Simulation summary

We ran PBEsol, with HSE06's band energies on rhombohedral ordered In0.5Al1.5O3 (space group R3) (carriers: electrons) and found that its acoustic phonon contribution to electron resistivity (to the nearest 5%) is 10 % and its m*_DOS (electrons, HSE06 bands) is 0.38 m_e. We ran r²SCAN on monoclinic Sc8AgTe3 (space group Pm) and found that its net spin moment μ_S from a spin-orbit calculation is 0.06 μB per formula unit. We ran PET-OMat-S (machine-learned potential) on orthorhombic ordered TaAs0.5P0.5 (space group Pmm2) (superlattice, 2/2 stacking) and found that its compression modulus is 190 GPa. We ran AFQMC on the volume (with the RPA's size correction) on Al2Se2S (space group Cc) and found that its V_0 (AFQMC) is 23.74 Å³ per atom, its auxiliary-field quantum Monte Carlo correction to the volume is -2.7 % and its bulk modulus K calculated with AFQMC is 35.8 GPa. We ran r²SCAN on tetragonal SrMoCoP2 (space group I-4m2) and found that its EFG tensor eigenvalue V_zz for P is 3.38 ×10²¹ V/m² and its η_Q(P) is 0.59. When tetragonal Cd5OSe4 (space group I-4m2) is calculated with PBEsol, the volume is 25.2 Å³ per atom. When monoclinic C11H12N2O (space group P2_1) is calculated with r2SCAN+rVV10, the splitting of the top two valence bands is 0.00 eV. We ran MACE-MPA-0 (machine-learned potential) on orthorhombic Na2SiS3 (space group Cmc2_1) (remark: without LO-TO splitting) and found that its top zone-centre optical mode is 539 cm-1. We ran r²SCAN on Y2CoIr3Si4 (space group P-4m2) and found that its volume is 16.2 Å³ per atom. We ran r²SCAN on rhombohedral YMg2Au4Ga (space group R-3m) and found that its average Y Bader charge is 1.83 e, its average Mg Bader charge is 1.60 e, its average Au Bader charge is -1.37 e and its average Ga Bader charge is 0.47 e. When CB electrons in tetragonal AgMg2InTe4 (space group I-42m) is calculated with HSE06 + spin-orbit coupling, the (S²σ/τ)_max at room temperature subject to abs(S) ≥ 100 μV/K is 1.6 ×10¹⁰ W/(m K² s) and the (S²σ/τ)_max at T = 600 K subject to abs(S) ≥ 100 μV/K is 11 ×10¹⁰ W/(m K² s). We ran r²SCAN on tetragonal Mg2NiAu (space group P4/mmm) and found that its compression modulus is 92 GPa. When tetragonal V4Ru5Zn (space group P4/mmm) is calculated with r²SCAN, the (ρλ)_max (worst transport axis) is 65.2 ×10⁻¹⁶ Ω m² and the current spin polarization is 14 %. We ran r2SCAN+rVV10 on triclinic CuVP2Se6 (space group P1) and found that its interlayer slip barrier per unit area is 1.38 meV/Å^2. When hexagonal NbRuPd (space group P6_3/mmc) is calculated with MACE-MPA-0 (machine-learned potential), the G_Hill is 63.17 GPa, the polycrystalline Young's modulus (Hill) is 175.2 GPa, the elastic stiffness c11 is 362.6 GPa, the elastic stiffness c12 is 262.5 GPa, the elastic stiffness c13 is 152.2 GPa and the elastic stiffness c33 is 461.4 GPa. We ran r2SCAN+rVV10 on Fm-3m GeTe(111) on R-3m RbSmO2(0001) and found that its interfacial work of separation is 0.27 J m-2, its minimum interfacial distance is 3.46 angstrom and its interfacial dipole shift is 2.45 eV.